[DFT-r2SCAN] BaNi2Si2 (space group I4/mmm): Fermi-level density of states = 0.47 per eV per atom
[DFT-r2SCAN] ScFe5 (space group F-43m): Fermi-level density of states = 0.55 per eV per atom
[DFT-r2SCAN] MnNiScSi2 (space group I-4m2): Fermi-level density of states = 0.46 per eV per atom
[DFT-r2SCAN] Hf7N8 (space group P-1): Fermi-level density of states = 0.20 per eV per atom